r2SCAN predicts that CuRhHf2 [P4/mmm, No. 123] has an energy above the convex hull of 67 meV/atom, a cohesive energy of 6.01 eV per atom, a DOS(E_F) of 0.98 per eV per atom, an unenhanced Sommerfeld coefficient γ of 9.24 mJ/(mol K²), a mass density of 12.81 g cm⁻³ and a formation enthalpy with spin-orbit coupling of -0.500 eV per atom.
r2SCAN gives PdNiLi4Ge2 [P-4m2, No. 115] an energy above the convex hull of 13 meV/atom, a cohesive energy of 3.30 eV per atom, a DOS(E_F) of 0.37 per eV per atom, an unenhanced Sommerfeld coefficient γ of 6.88 mJ/(mol K²) and a mass density of 5.46 g cm⁻³.
r2SCAN predicts that AlNi2Sc3 [Fd-3m, No. 227] has an energy above the convex hull of 5 meV/atom, a cohesive energy of 4.66 eV per atom, a DOS(E_F) of 0.69 per eV per atom, an unenhanced Sommerfeld coefficient γ of 9.72 mJ/(mol K²) and a mass density of 4.61 g cm⁻³.
r2SCAN predicts that Ru5Ta2TiB2 [P4/mbm, No. 127] has an energy above the convex hull of 0.0 meV/atom, a cohesive energy of 7.11 eV per atom, a DOS(E_F) of 0.22 per eV per atom, an unenhanced Sommerfeld coefficient γ of 5.1 mJ/(mol K²), a mass density of 12.05 g cm⁻³ and a formation enthalpy with spin-orbit coupling of -0.661 eV per atom.
r2SCAN predicts that Ga2NiNd [Cmmm, No. 65] has an energy above the convex hull of 0.0 meV/atom, a DOS(E_F) of 0.56 per eV per atom, an unenhanced Sommerfeld coefficient γ of 5.28 mJ/(mol K²) and a mass density of 7.53 g cm⁻³.
r2SCAN predicts that AlPt3Sc2 [R-3m, No. 166] has an energy above the convex hull of 62 meV/atom, a cohesive energy of 6.00 eV per atom, a DOS(E_F) of 0.45 per eV per atom, an unenhanced Sommerfeld coefficient γ of 6.36 mJ/(mol K²), a mass density of 11.5 g cm⁻³ and a formation enthalpy with spin-orbit coupling of -1.209 eV per atom.
r2SCAN gives TiTa2Pt [Ama2] an energy above the convex hull of 0.0 meV/atom, a cohesive energy of 7.15 eV per atom, a DOS(E_F) of 0.46 per eV per atom, an unenhanced Sommerfeld coefficient γ of 4.28 mJ/(mol K²), a mass density of 15.03 g cm⁻³ and a formation enthalpy with spin-orbit coupling of -0.597 eV per atom.
r2SCAN gives ZrIrPdZn [F-43m] an energy above the convex hull of 81 meV/atom, a cohesive energy of 5.30 eV per atom, a DOS(E_F) of 0.53 per eV per atom, an unenhanced Sommerfeld coefficient γ of 5.00 mJ/(mol K²), a mass density of 11.81 g cm⁻³ and a formation enthalpy with spin-orbit coupling of -0.691 eV per atom.